Calculated properties

Fe₂Zn₃O₆ (space group R3m) / r²SCAN+U / density 5.40 g/cm³ / energy above competing phases 56 meV/atom
SrEu2Cl6 (space group I4/mmm) / r2SCAN (remark: the magnetic order is undecided) / largest atomic moment 6.91 μB / magnetisation 0.64 T / lead of parallel spins over the best other order 0.0 meV per magnetic atom
GaRhRuNb (space group P4mm) / PBEsol / resistivity times mean free path, ρλ (mean over directions) 10.58 10⁻¹⁶ Ω m² / resistivity times mean free path, ρλ (in the basal plane) 9.911 10⁻¹⁶ Ω m² / resistivity times mean free path, ρλ (along c) 12.21 10⁻¹⁶ Ω m² / Poisson's ratio (Hill average) 0.349 / longitudinal speed of sound in a polycrystal 5.645 km/s / transverse speed of sound in a polycrystal 2.717 km/s
Mn₂LaB₆ (space group Immm) / PBE / volume 9 Å³ per atom
TlSr(CO3)F (space group P-6m2) / DD-r²SCANH with spin-orbit coupling / calculated band gap 6.1 eV
GdRhSi (space group Pnma) / r2SCAN (remark: the magnetic order is undecided) / largest atomic moment 7.09 μB / magnetisation 1.55 T / size of the spin polarisation at Fermi level 1 % / lead of parallel spins over the best other order 1 meV per magnetic atom
Sn₂BiNaTe₄ (space group R3̄m) / r²SCAN+rVV10 (remark: without LO-TO splitting) / top optical phonon 156 cm⁻¹
Fe₅Lu₃O₁₂ (space group Ia3̄d) / r²SCAN+U / largest atomic moment 3.97 μB / magnetisation 0.25 T / lead of parallel spins over the best other order -188 meV per magnetic atom [experiment: saturation magnetisation 0.1815 T (garnet, 295 K)]
Nb₂BAs (space group P6₃/mmc) / PET-OMAD-S (machine-learned potential) (remark: without LO-TO splitting) / top optical phonon 611 cm⁻¹
ordered Hg₀.₂₅Zn₀.₇₅O (space group I4̄m2) / DD-r²SCANH with spin-orbit coupling / excess of the least direct gap over the band gap by DD-r2SCANH 0.17 eV
hcp Mg / r2SCAN / density of states within about 0.4 eV of the Fermi level 0.366 states/eV per atom
MnCl (space group R-3m) / r²SCAN+U+rVV10 / volume 22 Å³ per atom